DFT results

1. LiScS2 (R-3m), at 300 K: r2SCAN lattice thermal conductivity (a) 6.8 W/(m K), lattice thermal conductivity (b) 6.8 W/(m K), lattice thermal conductivity (c) 2.5 W/(m K)
2. GaLa₂O₇Sb (Imma), at T = 300 K: r2SCAN lattice thermal conductivity (a) 3.2 W/(m K), lattice thermal conductivity (b) 3.8 W/(m K), lattice thermal conductivity (c) 3.1 W/(m K)
3. Ca₂Pb (dicalcium plumbide) (Pnma), at T = 600 K: r2SCAN lattice thermal conductivity (a) 0.57 W/(m K), lattice thermal conductivity (b) 0.79 W/(m K), lattice thermal conductivity (c) 0.64 W/(m K)
4. Ag₂CdSSiTe₃ (Cm), at T = 300 K: r²SCAN+rVV10 lattice thermal conductivity 0.56 W/(m K), isotopically pure lattice thermal conductivity 0.57 W/(m K), lattice thermal conductivity in 100 nm grains 0.44 W/(m K), lattice thermal diffusivity 0.41 mm²/s, isochoric heat capacity 1.38 MJ/(m³ K), heat capacity weighted anharmonic linewidth percent of frequency 6.1